Computed values

crystal, space group, case, method, result
LaMn4Am3O12, Pm, -, r2SCAN+U, lanthanum 5d density of states at the Fermi energy per eV per lanthanum atom 0.002; lanthanum 4f density of states at the Fermi energy per eV per lanthanum atom 0.002; manganese 3d density of states at the Fermi energy per eV per manganese atom 0.036; americium 6d density of states at the Fermi energy per eV per americium atom 0.004; americium 5f density of states at the Fermi energy per eV per americium atom 0.23; oxygen 2p density of states at the Fermi energy per eV per oxygen atom 0.015
Sc4IrZnGa2, R-3m, -, r2SCAN meta-GGA, magnitude of the Ga quadrupole coupling constant 5.08 MHz; highest nuclear quadrupole resonance frequency of gallium 2.54 MHz
Zr2Pd9Sb, P4/mmm, -, r2SCAN meta-GGA, B0 175 GPa
HfVO4(110), C2/m, "outermost layer O, subsurface O and V, from the bulk band edges", r2SCAN+U, surface electron affinity 4.35 eV